1. Hf-Au-Cu compound HfAuCu₄ (space group F4̄3m, cubic): DFT (PBEsol) V/N 13.4 A^3/atom